Calculated properties

Compound, Space group, Functional, Result
CdPbTl2Se4, P3m1, r2SCAN+rVV10, cell volume 242.7 Å³; number of formula units Z 1; volume per atom 30.34 Å³
RuMgP2, R3m, PET-OMAD-S (machine-learned potential), "cell volume (hexagonal axes, Z = 3) 241.4 Å³"
La2CdAl3, P6/mmm, r2SCAN, cell volume 304.9 Å³; number of atoms in the cell 12
Ga8P7As, F-43m, GFN1-xTB (tight binding), cell volume 1451 Å³; number of formula units Z 4
vulcanite cupric telluride, -, optB86b-vdW, cell volume 90.32 Å³; number of formula units Z 2
NbTaLa2O8, C2, MACE-MPA-0 (machine-learned potential), cell volume 340.9 Å³; number of atoms in the cell 24; volume per atom 14.20 Å³
Pt2RhZn, Pmm2, rMS-RPBEl, cell volume 57.47 Å³; number of formula units Z 1; volume per atom 14.37 Å³
MnScAgCl6, P312, MACE-MPA-0 (machine-learned potential), cell volume (9 atoms) 230.7 Å³